Simulation summary

crystal	method	remark	Allen-Feldman thermal conductivity at 300 K [W/(m K)]	thermal diffusivity at 300 K [mm²/s]
amorphous germanium-selenium-sulfur (18 at.% Ge, 24 at.% Se and 58 at.% S)	r2SCAN+rVV10	a learned potential made the glass; this method failed its lab check; its conductivities tend to be low	0.144	0.109
amorphous Al₂₄Zn₁₀.₈P₅.₂O₅₉.₉	r2SCAN+rVV10	a learned potential made the glass; this method failed its lab check; its conductivities tend to be low	0.949	0.412
amorphous Si₂₆.₄Al₉.₃O₅₉.₁N₅.₁	r2SCAN+rVV10	a learned potential made the glass; this method failed its lab check; its conductivities tend to be low	0.931	0.523
amorphous Ge₂₂.₇Ti₁₀.₇O₆₆.₇	r2SCAN+rVV10	a learned potential made the glass; this method failed its lab check; its conductivities tend to be low	0.723	0.353
amorphous Sn61In39 oxide	r2SCAN+rVV10	a learned potential made the glass; this method failed its lab check; its conductivities tend to be low	0.808	0.325
amorphous Sb₃Se₂	r2SCAN+rVV10	a learned potential made the glass; this method failed its lab check; its conductivities tend to be low	0.181	0.137
amorphous Sb45Se55	r2SCAN+rVV10	a learned potential made the glass; this method failed its lab check; its conductivities tend to be low	0.173	0.134
amorphous Si₁₅.₄Y₁₂.₃Al₁₀.₈O₅₃.₅N₈	r2SCAN+rVV10	a learned potential made the glass; this method failed its lab check; its conductivities tend to be low	0.875	0.408